First-principles data

Q: What does HSE06+SOC give for p-type transport in V₅K₃O₁₄ in P31m, #157?
A: The peak τ-scaled power factor σS²/τ at 300 K is 20 ×10¹⁰ W/(m K² s), the peak τ-scaled power factor σS²/τ at 600 K is 25 ×10¹⁰ W/(m K² s) and the peak τ-scaled power factor σS²/τ at 900 K is 26 ×10¹⁰ W/(m K² s).

Q: What does r²SCAN+SOC give for holes in SrCuBi in P63/mmc (remark: The undoped crystal's own electrons and holes change the coefficient by 10 μV/K or more up to 10¹⁹ per cm³ at 300 K, up to 10²⁰ at 600 K and up to 10²⁰ at 900 K, and the second set's often at heavier doping and lower temperature too. Those values, of which some even have their sign reversed, hang on the overlap, and on giving electrons and holes the same relaxation time. r2SCAN can close a real gap)?
A: The peak τ-scaled power factor σS²/τ at 300 K is 1.2 ×10¹⁰ W/(m K² s), the peak τ-scaled power factor σS²/τ at 600 K is 4.7 ×10¹⁰ W/(m K² s) and the peak τ-scaled power factor σS²/τ at 900 K is 10 ×10¹⁰ W/(m K² s).

Q: What does r²SCAN+SOC give for holes in Mg5Te4S in I-4m2?
A: The peak τ-scaled power factor σS²/τ at 300 K is 6.5 ×10¹⁰ W/(m K² s), the peak τ-scaled power factor σS²/τ at 600 K is 20 ×10¹⁰ W/(m K² s) and the peak τ-scaled power factor σS²/τ at 900 K is 36 ×10¹⁰ W/(m K² s).

Task: estimate the HSE06+SOC result for n-type carriers in CaMgAsO₄F in C2/c, #15.
Answer: peak τ-scaled power factor σS²/τ at 300 K 2.8 ×10¹⁰ W/(m K² s), peak τ-scaled power factor σS²/τ at 600 K 7.8 ×10¹⁰ W/(m K² s) and peak τ-scaled power factor σS²/τ at 900 K 14 ×10¹⁰ W/(m K² s)

Q: What does r²SCAN+SOC give for n-type carriers in NaSi in C2/c, #15?
A: The maximum power factor divided by relaxation time at 300 K with a Seebeck coefficient magnitude of at least 100 μV/K is 23 ×10¹⁰ W/(m K² s).

Task: estimate the HSE06+SOC result for electrons in AgTaO3 in R-3c.
Answer: peak τ-scaled power factor σS²/τ at 300 K 30 ×10¹⁰ W/(m K² s), peak τ-scaled power factor σS²/τ at 600 K 71 ×10¹⁰ W/(m K² s) and peak τ-scaled power factor σS²/τ at 900 K 110 ×10¹⁰ W/(m K² s)

Q: What does DFT-HSE06 give for n-type carriers in Ge₃Si₂O₂₅P₆ in P-31c, #163?
A: The peak τ-scaled power factor σS²/τ at 300 K is 3.3 ×10¹⁰ W/(m K² s), the peak τ-scaled power factor σS²/τ at 600 K is 9.0 ×10¹⁰ W/(m K² s) and the peak τ-scaled power factor σS²/τ at 900 K is 14 ×10¹⁰ W/(m K² s).

Q: What does HSE06+SOC give for n-type carriers in SnCuYSeS₂ in Cmcm, #63?
A: The peak τ-scaled power factor σS²/τ at 300 K is 14 ×10¹⁰ W/(m K² s), the peak τ-scaled power factor σS²/τ at 600 K is 30 ×10¹⁰ W/(m K² s) and the peak τ-scaled power factor σS²/τ at 900 K is 46 ×10¹⁰ W/(m K² s).

Q: What does r²SCAN+SOC give for holes in InGa2As3 in Cc (remark: The undoped crystal's own electrons and holes change the coefficient by 10 μV/K or more up to 10¹⁸ per cm³ at 900 K, and the second set's often at heavier doping and lower temperature too. Those values hang on the gap, and on giving electrons and holes the same relaxation time. r2SCAN usually makes a gap too narrow. HSE06 gives these bands a gap of 0.91 eV)?
A: The peak τ-scaled power factor σS²/τ at 300 K is 7.9 ×10¹⁰ W/(m K² s), the peak τ-scaled power factor σS²/τ at 600 K is 28 ×10¹⁰ W/(m K² s) and the peak τ-scaled power factor σS²/τ at 900 K is 53 ×10¹⁰ W/(m K² s).

Task: estimate the HSE06+SOC result for n-type carriers in NaKSO₄ in P3m1, #156.
Answer: peak τ-scaled power factor σS²/τ at 300 K 3.1 ×10¹⁰ W/(m K² s), peak τ-scaled power factor σS²/τ at 600 K 8.6 ×10¹⁰ W/(m K² s) and peak τ-scaled power factor σS²/τ at 900 K 15 ×10¹⁰ W/(m K² s)

Q: What does r²SCAN+SOC give for p-type transport in AlInCu₂S₄ in I-42m, #121 (remark: The undoped crystal's own electrons and holes change the coefficient by 10 μV/K or more up to 10¹⁸ per cm³ at 900 K, and the second set's often at heavier doping and lower temperature too. Those values hang on the gap, and on giving electrons and holes the same relaxation time. r2SCAN usually makes a gap too narrow. HSE06 gives these bands a gap of 1.75 eV)?
A: The peak τ-scaled power factor σS²/τ at 300 K is 14 ×10¹⁰ W/(m K² s), the peak τ-scaled power factor σS²/τ at 600 K is 44 ×10¹⁰ W/(m K² s) and the peak τ-scaled power factor σS²/τ at 900 K is 66 ×10¹⁰ W/(m K² s).

Q: What does HSE06+SOC give for n-type carriers in Ti₇Sr₂O₁₆ in R-3, #148 (remark: The electrons are so heavy that they may hop rather than move in bands, which the calculation assumes)?
A: The peak τ-scaled power factor σS²/τ at 300 K is 20 ×10¹⁰ W/(m K² s).

Q: What does r²SCAN+SOC give for n-type carriers in laurionite-type PbOHI?
A: The peak τ-scaled power factor σS²/τ at 300 K is 16 ×10¹⁰ W/(m K² s), the peak τ-scaled power factor σS²/τ at 600 K is 30 ×10¹⁰ W/(m K² s) and the peak τ-scaled power factor σS²/τ at 900 K is 36 ×10¹⁰ W/(m K² s).

Q: What does HSE06+SOC give for n-type carriers in ScOF in P2₁/c, #14 (remark: The electrons are so heavy that they may hop rather than move in bands, which the calculation assumes)?
A: The peak τ-scaled power factor σS²/τ at 300 K is 17 ×10¹⁰ W/(m K² s), the peak τ-scaled power factor σS²/τ at 600 K is 24 ×10¹⁰ W/(m K² s) and the peak τ-scaled power factor σS²/τ at 900 K is 25 ×10¹⁰ W/(m K² s).

Q: What does HSE06+SOC give for n-type carriers in SnAg₂BaSe₂S₂ in C2, #5?
A: The peak τ-scaled power factor σS²/τ at 300 K is 2.3 ×10¹⁰ W/(m K² s), the peak τ-scaled power factor σS²/τ at 600 K is 7.8 ×10¹⁰ W/(m K² s) and the peak τ-scaled power factor σS²/τ at 900 K is 11 ×10¹⁰ W/(m K² s).

Q: What does r²SCAN+SOC give for p-type transport in Al₈Mo₃ in C2/m, #12 (remark: The undoped crystal's own electrons and holes change the coefficient by 10 μV/K or more up to 10²⁰ per cm³ at 300 K, up to 10²¹ at 600 K and up to 10²¹ at 900 K, and the second set's often at heavier doping and lower temperature too. Those values, of which some even have their sign reversed, hang on the overlap, and on giving electrons and holes the same relaxation time. HSE06 gives these bands a gap of 0.18 eV)?
A: The peak τ-scaled power factor σS²/τ at 300 K is 6.4 ×10¹⁰ W/(m K² s), the peak τ-scaled power factor σS²/τ at 600 K is 14 ×10¹⁰ W/(m K² s) and the peak τ-scaled power factor σS²/τ at 900 K is 9.0 ×10¹⁰ W/(m K² s).

Task: estimate the HSE06+SOC result for electrons in AgAuGa2Te4 in I-4.
Answer: maximum power factor divided by relaxation time at 600 K with a Seebeck coefficient magnitude of at least 100 μV/K 2.5 ×10¹⁰ W/(m K² s) and maximum power factor divided by relaxation time at 900 K with a Seebeck coefficient magnitude of at least 100 μV/K 6.1 ×10¹⁰ W/(m K² s)

Q: What does r²SCAN+SOC give for p-type transport in TlClO₃ in R3m, #160?
A: The peak τ-scaled power factor σS²/τ at 300 K is 26 ×10¹⁰ W/(m K² s), the peak τ-scaled power factor σS²/τ at 600 K is 34 ×10¹⁰ W/(m K² s) and the peak τ-scaled power factor σS²/τ at 900 K is 32 ×10¹⁰ W/(m K² s).

Task: estimate the HSE06+SOC result for n-type carriers in PdTl₂Se₂ in Pbam, #55.
Answer: maximum power factor divided by relaxation time at 300 K with a Seebeck coefficient magnitude of at least 100 μV/K 30 ×10¹⁰ W/(m K² s)

Q: What does r²SCAN+SOC give for n-type carriers in SnCaSr₂Se₄ in P2/m, #10?
A: The peak τ-scaled power factor σS²/τ at 300 K is 16 ×10¹⁰ W/(m K² s), the peak τ-scaled power factor σS²/τ at 600 K is 42 ×10¹⁰ W/(m K² s) and the peak τ-scaled power factor σS²/τ at 900 K is 69 ×10¹⁰ W/(m K² s).

Task: estimate the r²SCAN+SOC result for n-type carriers in WSr₃N₄ in Pmn2₁, #31.
Answer: peak τ-scaled power factor σS²/τ at 300 K 5.1 ×10¹⁰ W/(m K² s), peak τ-scaled power factor σS²/τ at 600 K 12 ×10¹⁰ W/(m K² s) and peak τ-scaled power factor σS²/τ at 900 K 19 ×10¹⁰ W/(m K² s)

Q: What does HSE06+SOC give for n-type carriers in SnTi₄O₁₀ in P-1, #2?
A: The maximum power factor divided by relaxation time at 300 K with a Seebeck coefficient magnitude of at least 100 μV/K is 7.8 ×10¹⁰ W/(m K² s).

Task: estimate the HSE06+SOC result for p-type transport in InS in P6₃/mmc, #194.
Answer: peak τ-scaled power factor σS²/τ at 300 K 6.5 ×10¹⁰ W/(m K² s) and peak τ-scaled power factor σS²/τ at 600 K 16 ×10¹⁰ W/(m K² s)

Task: estimate the HSE06+SOC result for n-type carriers in tetragonal ZrOS.
Answer: peak τ-scaled power factor σS²/τ at 300 K 2.9 ×10¹⁰ W/(m K² s), peak τ-scaled power factor σS²/τ at 600 K 8.2 ×10¹⁰ W/(m K² s) and peak τ-scaled power factor σS²/τ at 900 K 15 ×10¹⁰ W/(m K² s)